DFT results

compound  theory  valence offset (film less substrate) [eV]  conduction offset (film less substrate) [eV]
monoclinic ZrS3(001)/hexagonal CuAlO2(11-20) interface  r2SCAN+rVV10 with HSE06 band edges  -1.05  -2.59